Crystal & Space group & Method & Result \\
\hline
triclinic C$_{28}$H$_{28}$MnN$_6$O$_{12}$ & P-1, triclinic & r²SCAN+rVV10 & density-of-states mass of conduction electrons 5.5 m₀; effective density of states in the conduction band at 300 K 3.2e+20 per cm³; separation between the lowest conduction band and the next one of the same spin 0.02 eV; energy offset to the CBM of the other spin channel 0.05 eV; hole DOS effective mass 13 m₀; N$_v$ at 300 K 1.2e+21 per cm³ \\
CuNbF6 & R-3 & r²SCAN & density-of-states mass of conduction electrons 18 m₀; effective density of states in the conduction band at 300 K 1.9e+21 per cm³; energy of the next conduction band above the lowest one 0.01 eV; effective mass (holes) 4.7 m₀; hole DOS effective mass 24 m₀; N$_v$ at 300 K 2.9e+21 per cm³ \\
triclinic C$_{20}$H$_{24}$Cl$_4$N$_6$Zn$_2$ & P-1, triclinic & r²SCAN+rVV10 & density-of-states mass of conduction electrons 5.6 m₀; effective density of states in the conduction band at 300 K 3.3e+20 per cm³; energy of the next conduction band above the lowest one 0.27 eV; effective mass (holes) 6.0 m₀; hole DOS effective mass 6.2 m₀; N$_v$ at 300 K 3.9e+20 per cm³ \\
LiBa2PtO6 & Fm-3m & r²SCAN & density-of-states mass of conduction electrons 0.87 m₀; effective density of states in the conduction band at 300 K 2e+19 per cm³; separation between the lowest conduction band and the next one of the same spin 0.45 eV; effective mass (holes) 2.7 m₀; hole DOS effective mass 4.5 m₀; N$_v$ at 300 K 2.4e+20 per cm³ \\
triclinic C$_{18}$H$_{14}$BrN$_3$O$_2$ & P-1, triclinic & r²SCAN+rVV10 & density-of-states mass of conduction electrons 8.5 m₀; effective density of states in the conduction band at 300 K 6.3e+20 per cm³; energy of the next conduction band above the lowest one 0.03 eV; effective mass (holes) 3.4 m₀; hole DOS effective mass 5.5 m₀; N$_v$ at 300 K 3.2e+20 per cm³ \\
BaCaTe4 & P4/nbm & r²SCAN+rVV10 & density-of-states mass of conduction electrons 2.2 m₀; effective density of states in the conduction band at 300 K 8.4e+19 per cm³; energy of the next conduction band above the lowest one 0.11 eV; effective mass (holes) 0.38 m₀; hole DOS effective mass 0.49 m₀; N$_v$ at 300 K 8.5e+18 per cm³ \\
orthorhombic CuDyS$_2$ & Pnma, orthorhombic & r²SCAN & density-of-states mass of conduction electrons 2.3 m₀; effective density of states in the conduction band at 300 K 8.5e+19 per cm³; energy of the next conduction band above the lowest one 0.00 eV; effective mass (holes) 1.1 m₀; hole DOS effective mass 1.1 m₀; N$_v$ at 300 K 3e+19 per cm³ \\
tetragonal TlK$_3$F$_4$ & I4/mmm, tetragonal & r²SCAN & density-of-states mass of conduction electrons 3.0 m₀; effective density of states in the conduction band at 300 K 1.3e+20 per cm³; energy of the next conduction band above the lowest one 0.52 eV; effective mass (holes) 0.80 m₀; hole DOS effective mass 1.9 m₀; N$_v$ at 300 K 6.7e+19 per cm³ \\
Ni-diopside (NiCaSi$_2$O$_6$) & - & r²SCAN+U & density-of-states mass of conduction electrons 17 m₀; effective density of states in the conduction band at 300 K 1.7e+21 per cm³; separation between the lowest conduction band and the next one of the same spin 0.00 eV; effective mass (holes) 6.1 m₀; hole DOS effective mass 7.3 m₀; N$_v$ at 300 K 4.9e+20 per cm³ \\
orthorhombic YScCmSbO$_7$ & Imma, orthorhombic & r²SCAN & density-of-states mass of conduction electrons 0.54 m₀; effective density of states in the conduction band at 300 K 9.9e+18 per cm³; separation between the lowest conduction band and the next one of the same spin 0.81 eV; effective mass (holes) 4.0 m₀; hole DOS effective mass 11 m₀; N$_v$ at 300 K 9.7e+20 per cm³ \\
monoclinic UKRb$_2$Se$_4$ & P2/m, monoclinic & r²SCAN+rVV10 & density-of-states mass of conduction electrons 12 m₀; effective density of states in the conduction band at 300 K 1.1e+21 per cm³; separation between the lowest conduction band and the next one of the same spin 0.00 eV; effective mass (holes) 1.3 m₀; hole DOS effective mass 1.3 m₀; N$_v$ at 300 K 3.6e+19 per cm³ \\
RbAgNpBr6 & P-31c & r²SCAN+rVV10 & density-of-states mass of conduction electrons 6.0 m₀; effective density of states in the conduction band at 300 K 3.6e+20 per cm³; separation between the lowest conduction band and the next one of the same spin 0.00 eV; energy offset to the CBM of the other spin channel 0.64 eV; effective mass (holes) 8.4 m₀; hole DOS effective mass 5.7 m₀ \\
trigonal YHoRb$_2$O$_4$ & P-3m1, trigonal & r²SCAN & density-of-states mass of conduction electrons 1.4 m₀; effective density of states in the conduction band at 300 K 4.2e+19 per cm³; energy of the next conduction band above the lowest one 0.53 eV; effective mass (holes) 3.6 m₀; hole DOS effective mass 6.9 m₀; N$_v$ at 300 K 4.6e+20 per cm³ \\
Mn2Hf3S8 & C2/m & r²SCAN & density-of-states mass of conduction electrons 1.2 m₀; effective density of states in the conduction band at 300 K 3.5e+19 per cm³; separation between the lowest conduction band and the next one of the same spin 0.12 eV; effective mass (holes) 1.8 m₀; hole DOS effective mass 3.0 m₀; N$_v$ at 300 K 1.3e+20 per cm³ \\
tetragonal ZnBi$_2$O$_4$ & P4$_2$/mbc, tetragonal & r²SCAN & density-of-states mass of conduction electrons 4.9 m₀; effective density of states in the conduction band at 300 K 2.7e+20 per cm³; energy of the next conduction band above the lowest one 0.00 eV; effective mass (holes) 5.0 m₀; hole DOS effective mass 15 m₀; N$_v$ at 300 K 1.5e+21 per cm³ \\
monoclinic Ag$_5$LiCl$_6$ & C2/m, monoclinic & r²SCAN & density-of-states mass of conduction electrons 0.32 m₀; effective density of states in the conduction band at 300 K 4.5e+18 per cm³; energy of the next conduction band above the lowest one 2.72 eV; effective mass (holes) 1.5 m₀; hole DOS effective mass 4.2 m₀; N$_v$ at 300 K 2.2e+20 per cm³ \\
BaSrInWO6 & No. 15 & r²SCAN+U & density-of-states mass of conduction electrons 4.0 m₀; effective density of states in the conduction band at 300 K 2e+20 per cm³; separation between the lowest conduction band and the next one of the same spin 0.12 eV; effective mass (holes) 7.7 m₀; hole DOS effective mass 6.9 m₀; N$_v$ at 300 K 4.6e+20 per cm³ \\
triclinic V$_3$Fe$_2$P$_6$O$_{24}$Te & P1, triclinic & r²SCAN+U & density-of-states mass of conduction electrons 16 m₀; effective density of states in the conduction band at 300 K 1.6e+21 per cm³; separation between the lowest conduction band and the next one of the same spin 0.02 eV; hole DOS effective mass 17 m₀; N$_v$ at 300 K 1.7e+21 per cm³; spacing between the uppermost valence band and the next one of like spin 0.04 eV \\
triclinic C$_6$H$_{15}$ClN$_4$O$_2$ & P1, triclinic & r²SCAN+rVV10 & density-of-states mass of conduction electrons 9.9 m₀; effective density of states in the conduction band at 300 K 7.8e+20 per cm³; energy of the next conduction band above the lowest one 0.11 eV; effective mass (holes) 11 m₀; hole DOS effective mass 11 m₀; N$_v$ at 300 K 9.1e+20 per cm³ \\
trigonal LiKICl & P3m1, trigonal & r²SCAN+rVV10 & density-of-states mass of conduction electrons 0.40 m₀; effective density of states in the conduction band at 300 K 6.3e+18 per cm³; energy of the next conduction band above the lowest one 1.27 eV; effective mass (holes) 1.9 m₀; hole DOS effective mass 3.9 m₀; N$_v$ at 300 K 1.9e+20 per cm³ \\
monoclinic Pu$_2$ScRb$_3$Te$_6$ & C2/m, monoclinic & r²SCAN+rVV10 & density-of-states mass of conduction electrons 12 m₀; effective density of states in the conduction band at 300 K 1.1e+21 per cm³; separation between the lowest conduction band and the next one of the same spin 0.00 eV; effective mass (holes) 0.68 m₀; hole DOS effective mass 0.93 m₀; N$_v$ at 300 K 2.2e+19 per cm³ \\
cubic PuCaCs$_2$Cl$_6$ & Fm-3m, cubic & r²SCAN+rVV10 & density-of-states mass of conduction electrons 0.56 m₀; effective density of states in the conduction band at 300 K 1.1e+19 per cm³; separation between the lowest conduction band and the next one of the same spin 0.00 eV; energy offset to the CBM of the other spin channel 0.12 eV; effective mass (holes) 41 m₀; hole DOS effective mass 22 m₀ \\
monoclinic YLaS$_3$ & P2$_1$/m, monoclinic & r²SCAN & density-of-states mass of conduction electrons 0.50 m₀; effective density of states in the conduction band at 300 K 9e+18 per cm³; energy of the next conduction band above the lowest one 0.15 eV; effective mass (holes) 0.83 m₀; hole DOS effective mass 0.81 m₀; N$_v$ at 300 K 1.8e+19 per cm³ \\
Y3MnInS7 & P63 & r²SCAN & density-of-states mass of conduction electrons 3.4 m₀; effective density of states in the conduction band at 300 K 1.6e+20 per cm³; separation between the lowest conduction band and the next one of the same spin 0.00 eV; effective mass (holes) 3.2 m₀; hole DOS effective mass 4.7 m₀; N$_v$ at 300 K 2.6e+20 per cm³ \\
radium actinium silver sulfide RaAcAgS3 & C2/m & r²SCAN+rVV10 & density-of-states mass of conduction electrons 0.27 m₀; effective density of states in the conduction band at 300 K 3.6e+18 per cm³; energy of the next conduction band above the lowest one 0.48 eV; effective mass (holes) 1.1 m₀; hole DOS effective mass 2.0 m₀; N$_v$ at 300 K 7.2e+19 per cm³ \\
BaUZrO6 & P-31c & r²SCAN & density-of-states mass of conduction electrons 23 m₀; effective density of states in the conduction band at 300 K 2.7e+21 per cm³; energy of the next conduction band above the lowest one 0.00 eV; effective mass (holes) 2.9 m₀; hole DOS effective mass 4.5 m₀; N$_v$ at 300 K 2.4e+20 per cm³ \\
Rb2LiGaBi2 & Ibam & r²SCAN+rVV10 & density-of-states mass of conduction electrons 3.7 m₀; effective density of states in the conduction band at 300 K 1.8e+20 per cm³; energy of the next conduction band above the lowest one 0.00 eV; effective mass (holes) 0.54 m₀; hole DOS effective mass 1.1 m₀; N$_v$ at 300 K 2.7e+19 per cm³ \\
BaSeO4 & P21/c & r²SCAN & density-of-states mass of conduction electrons 0.56 m₀; effective density of states in the conduction band at 300 K 1.1e+19 per cm³; energy of the next conduction band above the lowest one 0.87 eV; effective mass (holes) 8.6 m₀; hole DOS effective mass 7.9 m₀; N$_v$ at 300 K 5.6e+20 per cm³ \\
RbLiTiO3 & Cmcm & r²SCAN & density-of-states mass of conduction electrons 2.9 m₀; effective density of states in the conduction band at 300 K 1.2e+20 per cm³; energy of the next conduction band above the lowest one 0.79 eV; effective mass (holes) 2.2 m₀; hole DOS effective mass 6.0 m₀; N$_v$ at 300 K 3.7e+20 per cm³ \\
NaAcOSe & P4/nmm & r²SCAN & density-of-states mass of conduction electrons 0.27 m₀; effective density of states in the conduction band at 300 K 3.6e+18 per cm³; energy of the next conduction band above the lowest one 0.18 eV; effective mass (holes) 1.1 m₀; hole DOS effective mass 3.5 m₀; N$_v$ at 300 K 1.7e+20 per cm³ \\
monoclinic OsK$_2$Rb$_2$O$_4$ & C2/m, monoclinic & r²SCAN & density-of-states mass of conduction electrons 6.7 m₀; effective density of states in the conduction band at 300 K 4.4e+20 per cm³; separation between the lowest conduction band and the next one of the same spin 0.56 eV; effective mass (holes) 41 m₀; hole DOS effective mass 18 m₀; N$_v$ at 300 K 1.9e+21 per cm³ \\
BaW2O4(PO4)2 & P21/c & r²SCAN & density-of-states mass of conduction electrons 12 m₀; effective density of states in the conduction band at 300 K 1e+21 per cm³; energy of the next conduction band above the lowest one 0.00 eV; effective mass (holes) 15 m₀; hole DOS effective mass 17 m₀; N$_v$ at 300 K 1.7e+21 per cm³ \\